K2PtCl6-type rubidium hexachlorozirconate; r²SCAN+rVV10 and r²SCAN; centre of the most intense infrared absorption band 315 1/cm; IIR of the strongest band 1096 km/mol; total IR intensity 1510 km/mol; largest ωLO among the polar modes 355 1/cm
rhombohedral Sr4Zn3HgO8 (strontium zinc mercury oxide) (space group R-3m); DFT-PBEsol; volume 19.0 Å^3/atom